{"formula": "BaSrBiCl", "sg": "No. 8", "xc": "PBEsol", "cell volume (8 atoms) [Å³]": 291.9}
{"formula": "Sn3As4", "sg": "No. 176", "xc": "rev-vdW-DF2", "cell volume [Å³]": 472.9, "number of formula units Z": 2}
{"formula": "ordered Cd0.75Hg0.25Te", "sg": "No. 160", "xc": "r2SCAN", "cell volume (hexagonal axes, 24 atoms) [Å³]": 847.4}
{"formula": "NaLi3ScNbN4", "sg": "No. 6", "xc": "PET-OMat-S (machine-learned potential)", "cell volume [Å³]": 114.6, "number of atoms in the cell": 10, "volume per atom [Å³]": 11.46}
{"formula": "MgCu2GeTe4", "sg": "No. 42", "xc": "PBEsol", "cell volume [Å³]": 892.7, "number of formula units Z": 4, "volume per atom [Å³]": 27.90}
{"formula": "CdBr", "sg": "No. 194", "xc": "HSE06+D3", "cell volume (Z = 4) [Å³]": 238.6, "volume per atom [Å³]": 29.82}
{"formula": "L10 NiCu", "sg": "P4/mmm", "xc": "MEAM (force field)", "cell volume [Å³]": 22.70, "number of atoms in the cell": 2, "volume per atom [Å³]": 11.35}
{"formula": "Pd4CuIn3", "sg": "No. 123", "xc": "r2SCAN", "cell volume (8 atoms) [Å³]": 130.7}
{"formula": "HfTi2N3", "sg": "P21/m", "xc": "HSEsol", "cell volume (12 atoms) [Å³]": 119.1}
{"formula": "spinel FeCr2S4", "sg": "No. 227", "xc": "AM05", "cell volume (Z = 8) [Å³]": 913.9, "volume per atom [Å³]": 16.32}
{"formula": "ZrMo", "sg": "No. 129", "xc": "r2SCAN", "cell volume [Å³]": 75.93, "number of formula units Z": 2}
{"formula": "Be8SnTe10", "sg": "P2221", "xc": "r²SCAN+rVV10", "cell volume [Å³]": 930.6, "number of formula units Z": 2}
{"formula": "L21 Pd2MnSn", "xc": "HSE06", "cell volume (Z = 4) [Å³]": 265.0}
{"formula": "GeS2", "sg": "No. 43", "xc": "PBEsol", "cell volume (72 atoms) [Å³]": 1980}
{"formula": "Ta2MoCO2", "sg": "No. 6", "xc": "PBEsol", "cell volume (6 atoms) [Å³]": 68.48, "volume per atom [Å³]": 11.41}
{"formula": "ordered Sn0.5Si0.5O2", "sg": "No. 166", "xc": "rigid-ion Morse (force field)", "cell volume (hexagonal axes, 36 atoms) [Å³]": 810.8, "volume per atom [Å³]": 22.52}
{"formula": "HfZrC2", "sg": "No. 166", "xc": "PBE", "cell volume (hexagonal axes) [Å³]": 153.6, "number of formula units Z": 3}
{"formula": "C", "sg": "P43212", "xc": "PBE", "cell volume [Å³]": 67.75, "number of atoms in the cell": 12, "volume per atom [Å³]": 5.646}
{"formula": "Co3AgCu4", "sg": "No. 8", "xc": "PBEsol", "cell volume (16 atoms) [Å³]": 188.1, "volume per atom [Å³]": 11.76}
{"formula": "Ca2HfO4", "sg": "Pbam", "xc": "r2SCAN", "cell volume (14 atoms) [Å³]": 183.0, "volume per atom [Å³]": 13.07}
{"formula": "CsTl2ClF2", "sg": "No. 11", "xc": "r²SCAN+rVV10", "cell volume (12 atoms) [Å³]": 335.8}
{"formula": "Sn3HfO8", "sg": "No. 47", "xc": "MACE-MPA-0 (machine-learned potential)", "cell volume [Å³]": 151.4, "number of formula units Z": 1}
{"formula": "AlAmTeO6", "sg": "No. 163", "xc": "r2SCAN", "cell volume (Z = 2) [Å³]": 225.5}
{"formula": "Ba3GeAlSn2", "sg": "No. 44", "xc": "PET-OMat-S (machine-learned potential)", "cell volume [Å³]": 497.8, "number of atoms in the cell": 14}